DFT results

r²SCAN+rVV10 gives WSe$_2$ (0001) covered by BaMg$_2$As$_2$ (0001) an ideal work of separation (W$_{sep}$) of 0.402 J/m2, a closest atomic contact across the interface of 2.99 Å and an interface dipole barrier of -0.138 eV.
DFT-HSE06 gives a pair made of hydrogen in an interstitial position and carbon in an interstitial position in silicon an E$_{bind}$ (energy released on pairing) for p-type limit, E$_F$ = E$_v$ of 2.07 eV, an E$_{bind}$ (energy released on pairing) for E$_F$ = E$_v$ + E$_g$/2 of 2.40 eV, an E$_{bind}$ (energy released on pairing) for n-type limit, E$_F$ = E$_c$ of 2.22 eV and an E$_{bind}$ (energy released on pairing) for neutral defects of 2.76 eV.
DFT-r2SCAN predicts that Ca$_2$Ni$_3$Ge$_2$ (Pmma, No. 51) has a B$_0$ of 84 GPa.
DD-RSH-CAM gives Mg on In's site in In2Ti2O7 (C2/m) a (0/-) defect level above the top of the valence band of 2.01 eV and a (0/-) defect level below the bottom of the conduction band of 4.14 eV.
DFT-r2SCAN gives Sr$_2$Pt$_4$Ge$_3$Bi (P$\bar{4}$m2, No. 115) a volume per atom of 21 Å³ per atom.
DFT-r2SCAN predicts that La$_3$Pt$_4$ (R$\bar{3}$, No. 148) has a volume per atom of 23 Å³ per atom.
r²SCAN+rVV10 predicts that NaPb2AcS4 (I4/mmm) has a conduction-band effective mass of 0.20 m_0.
r²SCAN+rVV10 gives C$_4$H$_4$O$_4$ (Pc, No. 7) a calculated band gap E$_g$ of 3.1 eV.
Stillinger-Weber (force field) gives Hg$_3$Zn$_4$Te$_7$ (I$\bar{4}$m2, No. 119) a lowest optical phonon frequency at Γ (imaginary shown as negative) of 24.00 cm-1.
DFT-r2SCAN gives UAl$_3$C$_3$ (P6$_3$/mmc, No. 194) a wavelength at the reflectance minimum of 490 nm and a reflectance R(λ$_{dip}$) of 31 %.
DFT-r2SCAN gives RuAsPo (P2$_1$/c, No. 14) an average Bader charge of Ru of -0.07 e, an average Bader charge of As of -0.09 e and an average Bader charge of Po of 0.16 e.
r²SCAN+rVV10 gives C$_{10}$H$_{11}$NTe (P$\bar{1}$, No. 2) a DOS effective mass m$_d$* of the conduction band of 5.0 m_0, an effective DOS N$_c$ (T = 300 K) of 2.8e+20 per cm³, an energy distance from the lowest conduction band to the next of 0.02 eV, a hole mass of 5.8 m_0, a m$_{dh}$* of 7.3 m_0 and a hole effective density of states (Nv) at 300 K of 5e+20 per cm³.
DFT-r2SCAN predicts that PtAg$_3$Au$_4$ (I4/mmm, No. 139) has an absorption cross section per particle volume (C$_{abs}$/V) for a small sphere immersed in water, 400 to 700 nm of 26 μm²/μm³ and an absorption cross section per particle volume (C$_{abs}$/V) for a small sphere immersed in water, 700 to 1350 nm of 4.2 μm²/μm³.
DFT-r2SCAN gives Cu$_2$HgMnSe$_4$ (I$\bar{4}$2m, No. 121) a formation energy of -0.4 eV per atom.
DFT-r2SCAN predicts that the (111) surface of NbO-type tungsten mononitride has a work function φ of 5.1 eV. As measured, WN (phase not stated) has a work function of 5 eV (capacitor top electrode material).
vdW-DF2 gives CoRu$_2$Ni$_3$Si$_6$ (P4mm, No. 99) a density of states N(E) averaged over approximately E$_F$ ± 0.4 eV of 0.531 states/eV per atom.